First-principles data

GGA-PBE run on Lu₃Pt₅Al [#189] finished: density = 15.06 g/cm^3, formation energy with respect to competing phases = 10 meV/atom, cohesive energy Ec = 6.03 eV/atom, density of states at the Fermi energy = 0.57 per eV per atom
r²SCAN run on InTiNbN₄ [#46] finished: density = 6.00 g/cm^3, cohesive energy Ec = 5.50 eV/atom
rev-vdW-DF2 run on LiBiO₂ [#99] finished: density = 7.24 g/cm^3, formation energy with respect to competing phases = 76 meV/atom
r2SCAN+rVV10 run on Tl₂In₂V₂O₇ [#164] finished: density = 6.28 g/cm^3, cohesive energy Ec = 4.89 eV/atom
r²SCAN run on Tc₃N₂ [#166] finished: density = 10.17 g/cm^3, cohesive energy Ec = 5.80 eV/atom, density of states at the Fermi energy = 0.492 per eV per atom
r²SCAN run on LaNi₄Pt [#65] finished: density = 10.58 g/cm^3, formation energy with respect to competing phases = -22 meV/atom, cohesive energy Ec = 5.15 eV/atom, density of states at the Fermi energy = 0.68 per eV per atom
r²SCAN run on Li₂SrHfF₈ [#82] finished: density = 4.94 g/cm^3, formation energy with respect to competing phases = 5 meV/atom, cohesive energy Ec = 5.38 eV/atom
r²SCAN run on LiLa2NiO5 [Cmcm] finished: density = 6.42 g/cm^3, cohesive energy Ec = 5.79 eV/atom, density of states at the Fermi energy = 0.069 per eV per atom